According to PET-OMat-S (machine-learned potential), CrReO$_{6}$ in P4mm (remark: doubtful: it relaxed to a cell whose proportions differ from the given one's by over 8%) has a volume of the conventional unit cell (Z = 1) of 119.3 Å³.